DFT results

[r²SCAN+rVV10 with HSE06 band edges] P4/nmm LaSF(001) on I4/mmm SrO2(001): VBM of LaSF relative to SrO₂ = -0.71 eV, CBM of LaSF relative to SrO₂ = -3.06 eV
[DD-RSH-CAM] monoclinic CdPtGeO₅ in C2/c, no. 15, N atom occupying an O lattice site (N_O), site 8f at 0.11 0.21 0.62: (-/0) acceptor level above the valence band = 0.92 eV, (-/0) acceptor level below the conduction band = 2.49 eV
[DFT-PBEsol] tetragonal CsPb₂F₅ in I4/mmm, no. 139, -1.6% uniaxial strain along [100]: calculated Eg = 3.59 eV
[DFT-r2SCAN] trigonal Tl₂Pd₃PtS₆ in P3̄m1, no. 164: splitting of the top two valence bands = 0.22 eV